Simulation summary

Q: What does r²SCAN+U give for CrMgO$_7$P$_2$ in C2?
A: The density is 3.43 g/cm³ and the energy above competing phases is 25 meV/atom.

Task: estimate the PBEsol+DMFT result for Co$_2$HfSi$_2$ in I4/mmm.
Answer: computed band gap 0.0 eV

Q: What does r²SCAN+rVV10 give for CrCuFrTe$_3$ in P2$_1$/m?
A: The site moments (Cu) is -0.06 μB and the site moments (Cr) is 3.08 μB.

Q: What does r²SCAN+rVV10 give for AlBr$_8$Nb in Cmcm?
A: The mean Bader charge (Al) is 2.36 e, the mean Bader charge (Nb) is 2.11 e and the mean Bader charge (Br) is -0.56 e.

Q: What does r²SCAN give for CoRh$_5$W$_2$ in Amm2?
A: The elastic constant (C11) is 537 GPa, the elastic constant (C12) is 171 GPa, the elastic constant (C13) is 201 GPa, the elastic constant (C22) is 513 GPa, the elastic constant (C23) is 179 GPa and the elastic constant (C33) is 503 GPa.

Task: estimate the r²SCAN+U result for Ni$_2$O$_7$S in Pmn2$_1$.
Answer: quadrupole coupling size (S) 5.25 MHz and highest NQR line (S) 2.76 MHz

Task: estimate the r²SCAN result for As$_2$Cs$_3$F$_9$ in P-3m1 (remark: has imaginary modes; without LO-TO splitting).
Answer: highest zone-center phonon 550 cm⁻¹

Q: What does r²SCAN give for BaLa2WO7 in P21/c (at 300 K)?
A: The frequency below which heat is carried (50%) is 41 cm-1 and the frequency below which heat is carried (90%) is 115 cm-1.

Q: What does r²SCAN give for N$_{27}$Sc$_{26}$Zn in Fm-3m (element: Sc)?
A: The mean screening shift of Sc 2p3/2 is 1.48 eV.

Q: What does r²SCAN give for O$_6$RhRuSr in P312?
A: The energy above hull is 28 meV/atom, the cohesive energy is 4.89 eV/atom and the density is 5.22 g/cm³.

Q: What does PET-OMat-S (machine-learned potential) give for Na2SnICl3 in Amm2?
A: The volume is 30 Å³ per atom.

Q: What does HSEsol give for SrCaPt2Ga in Imm2?
A: The volume is 22 Å³ per atom.

Task: estimate the r²SCAN and HSE06 result for O$_7$ReTb$_3$ in Amm2.
Answer: elastic constant (C44) 83.5 GPa, elastic constant (C55) 61.2 GPa and elastic constant (C66) 93.0 GPa

Q: What does r²SCAN give for In$_5$MoTi$_6$ in C2/m?
A: The resistivity times mean free path along worst axis is 47.3 ×10⁻¹⁶ Ω m².

Task: estimate the r²SCAN + SOC result for electrons in Hg3CdSe4 in Pmn21 (remark: The undoped crystal's own electrons and holes change the coefficient by 10 μV/K or more up to 10¹⁸ per cm³ at 300 K, up to 10¹⁸ at 600 K and up to 10¹⁹ at 900 K, and the second set's often at heavier doping and lower temperature too. Those values hang on the gap, and on giving electrons and holes the same relaxation time. r2SCAN can close a real gap. HSE06 gives these bands a gap of 0.21 eV).
Answer: Seebeck coefficient at 900 K (doping 1e+18 per cm³) -74 μV/K and Seebeck coefficient at 900 K (doping 1e+19 per cm³) -86 μV/K

Task: estimate the r²SCAN result for Fr$_2$MgSn in Cmcm.
Answer: nearest neighbours (Mg–Sn) 2.79 Å and nearest neighbours (Fr–Fr) 4.18 Å

Q: What does HSE give for C$_3$Ir$_2$NPt$_2$Sr$_4$ in Fmmm?
A: The volume is 20 Å³ per atom.

Task: estimate the r²SCAN result for Ca$_2$O$_6$Pu in Pnnm.
Answer: electron density of states mass 29 m_e, effective density of conduction states at 300 K 4e+21 per cm³, distance to the next conduction band of its spin 0.00 eV, hole mass 2.7 m_e, hole density of states mass 2.5 m_e and effective density of valence states at 300 K 9.9e+19 per cm³

Task: estimate the HSE result for interstitial C in amorphous Sc2O3 (remark: this method failed its lab check; a learned potential made the glass).
Answer: standard deviation over sites of the transition level above valence band (+2/-1) 0.19 eV and standard deviation over sites of the transition level above valence band (+2/-2) 0.21 eV

Q: What does DFT-LDA give for Cr$_7$Ge in Pm-3?
A: The density of states within about 0.2 eV of the Fermi level is 0.943 states/eV per atom.

Q: What does HSE give for Br$_6$CrIn$_2$Sr in P-1?
A: The sizes of the largest moments within atomic spheres (Cr) is 3.56 μB.

Task: estimate the r²SCAN+rVV10 result for a film of NdS(100) on BP(100).
Answer: shortest distance across 2.81 Å

Task: estimate the evGW@r²SCAN result for Pb$_3$S$_4$Sn in R-3m (at 2 GPa).
Answer: computed band gap 0.3 eV

Task: estimate the PET-OMAD-S (machine-learned potential) result for Ge substituting for Al in Rh2PtAl in I-4m2 (1 in 8).
Answer: substitution energy 1.1 eV